First-principles data

1. zinc-blende beryllium monosulfide, uniaxially strained by +1.6% along [111]: LDA electron effective mass 0.35 mₑ